Calculated properties

| compound | symmetry | theory | result |
|---|---|---|---|
| CuAu-ordered InGaP2 | P-4m2 | CHGNet 0.3.0 (machine-learned potential) | volume of the unit cell 92.12 Å³; number of atoms in the cell 4 |
| CaCd2P2 | P-3m1, #164 | PBE+D3(BJ) | volume of the unit cell (Z = 1) 109.7 Å³ |
| PdSi | F-43m | PBEsol | volume of the unit cell (8 atoms) 155.7 Å³; volume per atom 19.46 Å³ |
| Ag2MnSnS4 | I-42m, #121 | r2SCANh | volume of the unit cell 328.2 Å³; number of formula units Z 2 |
| Sr4AsP3F4 | Cm, #8 | r2SCAN+D3(BJ) | volume of the unit cell (Z = 2) 462.4 Å³; volume per atom 19.27 Å³ |
| RbSrCl3 | R-3 | r2SCAN | volume of the unit cell (hexagonal axes, Z = 6) 1089 Å³ |
| CrMn2B4 | Immm | r2SCAN | volume of the unit cell (14 atoms) 113.4 Å³; volume per atom 8.100 Å³ |
| LaV2B6 | Immm, #71 | r2SCAN | volume of the unit cell 180.2 Å³; number of atoms in the cell 18 |
| CuZnO2 | P3m1, #156 | MACE-MPA-0 (machine-learned potential) | volume of the unit cell (Z = 1) 48.29 Å³ |
| SiS | Pnma | r2SCAN+rVV10 | volume of the unit cell (8 atoms) 154.0 Å³; volume per atom 19.25 Å³ |
| TiAl2 | Cmmm | PBEsol | volume of the unit cell 186.8 Å³; number of formula units Z 4 |
| TaNbN2 | P-6, #174 | r2SCAN | volume of the unit cell 137.2 Å³; number of formula units Z 3; volume per atom 11.43 Å³ |
| La2O2(O2) | P-1, #2 | r2SCAN+rVV10 | volume of the unit cell (Z = 1) 107.7 Å³ |
| NiAs-type TiS | - | LAK | volume of the unit cell (Z = 2) 61.07 Å³ |
| Cs2RbWCl6 | Fm-3m, #225 | r2SCAN+D3(BJ) | volume of the unit cell (Z = 4) 1284 Å³; volume per atom 32.09 Å³ |
| Ta3B4 | Immm, #71 | r2SCAN | volume of the unit cell (14 atoms) 144.2 Å³; volume per atom 10.30 Å³ |
| ZrBr3 | P63/mcm, #193 | r2SCAN+D4 | volume of the unit cell 253.5 Å³; number of formula units Z 2 |
| NaBr | P63/mmc, #194 | r2SCAN | volume of the unit cell (4 atoms) 128.2 Å³ |
| CoPtNiAl3 | Amm2, #38 | r2SCAN | volume of the unit cell 152.1 Å³; number of formula units Z 2 |
| Sc2ZnAl | P4/mmm, #123 | GAM | volume of the unit cell (4 atoms) 75.85 Å³ |
| KBaSrLa3Ca6 | I4mm, #107 | SOGGA | volume of the unit cell (Z = 2) 1036 Å³ |
| TlAg2GaSe4 | I-4, #82 | r2SCAN | volume of the unit cell 432.6 Å³; number of atoms in the cell 16 |
| Cr2PaIO8 | Cmmm, #65 | r2SCAN | volume of the unit cell 292.6 Å³; number of atoms in the cell 24; volume per atom 12.19 Å³ |
| CIN | P4/nmm, #129 | LDA | volume of the unit cell (Z = 2) 152.2 Å³ |
| TaNi3GeSi3 | Pm, #6 | PBEsol | volume of the unit cell (Z = 1) 105.6 Å³ |
| BaCu2P4 | I4/mmm, #139 | r2SCAN | volume of the unit cell 265.0 Å³; number of formula units Z 2 |
| (As4S4)(S8)4 | C222, #21 | r2SCAN+rVV10 | volume of the unit cell 2149 Å³; number of formula units Z 2; volume per atom 26.86 Å³ |
| Zn3GaAlS6 | R3m, #160 | LDA | volume of the unit cell (hexagonal axes, Z = 3) 613.5 Å³ |
| Li3FeO4 | Cmmm, #65 | r2SCAN | volume of the unit cell (Z = 2) 127.7 Å³; volume per atom 7.980 Å³ |
| Dy5Ir4Si10 | P4/mbm, #127 | r2SCAN | volume of the unit cell (Z = 2) 674.5 Å³; volume per atom 17.75 Å³ |
| Hf2ZrTiN2 | Amm2, #38 | PBEsol | volume of the unit cell 173.8 Å³; number of atoms in the cell 12; volume per atom 14.48 Å³ |
| CaZnBiH | P3m1, #156 | PET-OMAD-S+D3(BJ) (machine-learned potential) | volume of the unit cell 75.72 Å³; number of formula units Z 1 |